Simulation summary

BaPdAgBiSb [No. 28], (2+2) SL by PBEsol -> density of electronic states g(E) within roughly 0.4 eV on either side of the Fermi level 0.391 states/eV per atom
CdPd₃O₄ [No. 223] by r2SCAN -> E_form -0.76 eV/atom
CaSiO₃-walstromite, Li atom occupying a Ca lattice site, Wyckoff position 2i (0.41, 0.77, 0.35), at the chemical potential limit that most favours the defect by r2SCAN with HSE06 band edges -> formation energy with the Fermi level at midgap 0.21 eV
CaPd2Si [Pnma] by r2SCAN -> electric field gradient (EFG) V_zz at calcium nuclei 1.99 ×10²¹ V/m², asymmetry parameter η of the Ca EFG tensor 0.72, Ca NQCC (absolute value) 1.96 MHz, highest nuclear quadrupole resonance frequency of calcium 0.397 MHz, electric field gradient (EFG) V_zz at palladium nuclei 7.05 ×10²¹ V/m², asymmetry parameter η of the Pd EFG tensor 0.77